r2SCAN gives rhombohedral ZnCaAsF (R-3m, rhombohedral) a volume of the unit cell (hexagonal axes) of 436.3 Å³ and a number of formula units Z of 6.
HSE06 predicts that hexagonal GeO2 has a volume of the unit cell (9 atoms) of 126.7 Å³ and a volume per atom of 14.08 Å³.
r2SCAN predicts that monoclinic BiCaO2Br (C2/m, monoclinic) has a volume of the unit cell (Z = 4) of 388.9 Å³ and a volume per atom of 19.45 Å³.
LDA predicts that tetragonal AlLaO3 (I4/mcm, tetragonal) has a volume of the unit cell of 210.9 Å³ and a number of atoms in the cell of 20.
PBEsol gives orthorhombic Pd2PtFe3 (Cmmm, orthorhombic) a volume of the unit cell (12 atoms) of 159.2 Å³.
r2SCAN+rVV10 gives trigonal Cr2PtTe6 (P-31m, trigonal) a volume of the unit cell (Z = 1) of 234.5 Å³ and a volume per atom of 26.06 Å³.
optB86b-vdW predicts that orthorhombic ordered Cd0.25Hg0.5Zn0.25Te (Pmm2, orthorhombic) has a volume of the unit cell (8 atoms) of 269.8 Å³ and a volume per atom of 33.73 Å³.
PBEsol predicts that tetragonal ordered Sc0.8Ga0.2N (I-4m2, tetragonal) has a volume of the unit cell of 273.0 Å³ and a number of atoms in the cell of 20.
r2SCAN gives orthorhombic Lu3B5O12 (Pmna, orthorhombic) a volume of the unit cell (Z = 4) of 723.2 Å³.
r2SCAN+SOC predicts that orthorhombic Ga2SrSe2Te2 (Cccm, orthorhombic) has a volume of the unit cell (28 atoms) of 861.3 Å³.
r2SCAN predicts that monoclinic GdLiGe28Te6Se24 (Pm, monoclinic) has a volume of the unit cell (60 atoms) of 1486 Å³ and a volume per atom of 24.76 Å³.
r2SCAN predicts that rhombohedral Zn7Au2Sc3 (R-3m, rhombohedral) has a volume of the unit cell (hexagonal axes, Z = 3) of 602.6 Å³.